First-principles data

GGA-PBEsol run on rhombohedral AuZn2Ga in R3m finished: unit cell volume (hexagonal axes, Z = 3) = 205.4 Å³
r²SCAN run on hexagonal Ca2RhGa3 in P63/mmc finished: cell volume = 227.8 Å³, number of atoms in the cell = 12
PET-OMAD-S+D3(BJ) (machine-learned potential) run on triclinic AsI2 in P-1 finished: unit-cell volume (6 atoms) = 191.6 Å³
GGA-PBEsol run on tetragonal Ni2CuSn in P4/mmm finished: volume of the unit cell (4 atoms) = 51.22 Å³, volume per atom = 12.81 Å³
PET-MAD-S 1.6+D3(BJ) (machine-learned potential) run on tetragonal ScGaN2 in P4/mmm finished: unit cell volume = 41.54 Å³, number of formula units Z = 1
TM run on tetragonal Na2SeCl2Br4 in I4/m finished: unit cell volume (Z = 2) = 485.8 Å³
GGA-PBEsol run on rhombohedral La2CoMnO6 in R-3 finished: volume of the unit cell (hexagonal axes, Z = 3) = 338.7 Å³
PBE+D3 run on trigonal ZnSiN2 in P3m1 finished: unit-cell volume (Z = 1) = 42.52 Å³
GGA-PBEsol run on orthorhombic MgScAlO4 in Imma finished: volume of the unit cell (28 atoms) = 299.6 Å³
BEEF-vdW run on Cs2Pb2I4ClBr in Amm2 finished: unit cell volume = 960.0 Å³, number of atoms in the cell = 20, volume per atom = 48.00 Å³
PET-MAD-S 1.6 (machine-learned potential) run on rhombohedral CdInAsS in R3m finished: unit-cell volume (hexagonal axes, 12 atoms) = 324.1 Å³
PET-OMat-S (machine-learned potential) run on RhCu6Pt in P-6m2 finished: unit cell volume = 101.5 Å³, number of atoms in the cell = 8
HSE run on KCuHfSe3 in Cmcm finished: unit cell volume (Z = 4) = 586.1 Å³, volume per atom = 24.42 Å³
r²SCAN run on hexagonal Sc6NiSi2 in P-62m finished: unit-cell volume = 178.3 Å³, number of atoms in the cell = 9
GGA-PBEsol run on monoclinic Ge2Si7C3 in Cm finished: conventional cell volume (Z = 2) = 358.2 Å³, volume per atom = 14.93 Å³
r²SCAN run on Rb2HgGe in Cmcm finished: volume of the unit cell (Z = 4) = 595.4 Å³
r²SCAN run on hexagonal Ti9PbSi2C6 in P63/mcm finished: unit cell volume (36 atoms) = 452.5 Å³
r²SCAN run on orthorhombic Ba2Pd5Ga4 in Fmmm finished: cell volume V (Z = 4) = 915.6 Å³
PBE0 run on orthorhombic Ag2GeTe3 in Cmc21 finished: unit cell volume = 756.5 Å³, number of formula units Z = 4
rVV10 run on TiMn2 Laves phase finished: volume of the unit cell = 153.2 Å³, number of formula units Z = 4, volume per atom = 12.77 Å³
PET-OMat-S (machine-learned potential) run on Mo3W in Pm-3n finished: unit cell volume (8 atoms) = 129.1 Å³
WC run on orthorhombic K4AgInH8 in Cmmm finished: unit cell volume (Z = 2) = 539.5 Å³
r²SCAN run on cubic MoRe2Si in Fm-3m finished: unit-cell volume (Z = 4) = 226.7 Å³
r²SCAN run on orthorhombic RbCsAu4As2 in F222 finished: unit cell volume = 1105 Å³, number of formula units Z = 4, volume per atom = 34.52 Å³
r²SCAN+SOC run on orthorhombic CuTi2SbP2 in Pmm2 finished: unit cell volume = 96.85 Å³, number of formula units Z = 1, volume per atom = 16.14 Å³
BEEF-vdW run on cubic PtSn in P213 finished: volume of the conventional unit cell (Z = 4) = 168.4 Å³
SevenNet-0 (machine-learned potential) run on monoclinic CoNi2Ag3Pt6 in Pm finished: cell volume (12 atoms) = 183.1 Å³
r²SCAN-L run on rhombohedral Ca2Ga4SO7 in R3m finished: unit cell volume (hexagonal axes) = 527.7 Å³, number of atoms in the cell = 42, volume per atom = 12.56 Å³
HSE run on orthorhombic K2BaMgSb2 in Pmc21 finished: cell volume = 432.2 Å³, number of atoms in the cell = 12, volume per atom = 36.02 Å³
GGA-PBEsol run on triclinic CuSnF6 in P-1 finished: volume of the conventional unit cell (Z = 1) = 108.7 Å³
HSE run on tetragonal TiSn2O6 in P-421m finished: cell volume = 205.9 Å³, number of atoms in the cell = 18
GGA-PBE run on cubic KNbO3 finished: cell volume V (Z = 1) = 65.18 Å³, volume per atom = 13.04 Å³